Task: estimate the r2SCAN meta-GGA result for Al2Ru2LaB (P4/mmm).
Answer: electron-phonon interaction constant λel-ph 0.23, share of the total EPC constant due to the three lowest-frequency phonon branches 26 %, Tc 0.00 K, anisotropic Tc 0.00 K, renormalized Sommerfeld coefficient γ0(1 + λep) 5.6 mJ/(K² mol of formula units) and DOS at EF summed over both spin channels 0.32 per eV per atom

Q: What does r2SCAN meta-GGA give for CaCu5-type Cu5Sr?
A: The electron-phonon interaction constant λel-ph is 0.29, the share of the total EPC constant due to the three lowest-frequency phonon branches is 29 %, the Tc is 0.00 K, the anisotropic Tc is 0.00 K, the renormalized Sommerfeld coefficient γ0(1 + λep) is 8.3 mJ/(K² mol of formula units) and the DOS at EF summed over both spin channels is 0.45 per eV per atom.